Computed values

When HgAu₂Se₂ in C2/m is calculated with r²SCAN+rVV10, the convex hull distance ΔE_hull is 37 meV/atom, the atomisation energy per atom is 2.85 eV atom⁻¹, the crystallographic density D_x is 9.66 g/cm³ and the formation energy with SOC is -0.085 eV atom⁻¹. When neutral Mg on the La site (Mg_La) (site 1 of 5) in MgLa₁₂Al₃ in P4/mmm (32 atoms per supercell, pure elements as reference) is calculated with PET-OMAD-S (machine-learned potential), the formation enthalpy is -0.98 eV. We ran r²SCAN+U on Sr₂FeTeO₆ in P1̄ and found that its elastic stiffness C24 is 8.0 GPa, its elastic stiffness C25 is -7.8 GPa, its elastic stiffness C26 is -4.0 GPa, its elastic stiffness C34 is 15.1 GPa, its elastic stiffness C35 is -11.0 GPa and its elastic stiffness C36 is -6.9 GPa. We ran r2SCAN meta-GGA on sulvanite Cu₃NbS₄ (remark: signs depend on the cell's orientation) and found that its lattice-mediated part of the Pockels coefficient r41 is -0.09 pm/V. We ran r²SCAN shifted to the HSE06 gap on Cs3SmSb2O6 in P-3m1 and found that its ordinary refractive index at 589 nm is 1.97 and its n (E ∥ c, λ = 589 nm) is 1.88. We ran r²SCAN+rVV10 on C₈H₄Cu₃N₇ in C2/c and found that its pressure derivative of the band gap is -22.0 meV/GPa, its calculated ∂E_g/∂(ln V) is 0.85 eV, its calculated volume deformation potential of the minimum direct band gap is 0.82 eV and its bulk modulus under hydrostatic loading is 38.6 GPa. We ran r2SCAN meta-GGA on RhPdIn₂ in P4/mmm and found that its B_0 is 152 GPa. We ran r2SCAN meta-GGA on La substituting for Sr in SrMg2Au in Cmcm (1 in 8) and found that its DOS near E_F (about ±0.4 eV) is 0.524 states/eV per atom. When DyAgSe₂ in I4₁md is calculated with r²SCAN shifted to the HSE06 gap (remark: 4f levels left out), the calculated optical absorption onset relative to E_g is 1.17 eV, the E_onset (direct absorption, α = 10/μm) is 3.13 eV, the absorption coefficient at 589 nm from direct transitions is 0.00 per μm and the ideal solar cell efficiency for a 0.5 μm thick absorber with direct absorption only is 4.9 %. We ran r²SCAN+rVV10 on LaSbS in P4/nmm and found that its EFG V_zz (La) is -1.03 ×10²¹ V/m², its asymmetry parameter of the electric field gradient at La is 0.00, its magnitude of C_Q(La) is 5.11 MHz, its highest La NQR frequency is 1.09 MHz, its EFG V_zz (Sb) is -41.9 ×10²¹ V/m² and its asymmetry parameter of the electric field gradient at Sb is 0.00. We ran r²SCAN+rVV10 on Rb2TcI4Cl2 in C2/m and found that its 3p orbital population per Cl atom (occupied states) is 5.5 and its occupied Cl 3p band centre relative to the VBM is -2.78 eV. When LaCu5Si in P3 is calculated with r2SCAN meta-GGA, the average volume per atom is 15.9 A^3/atom.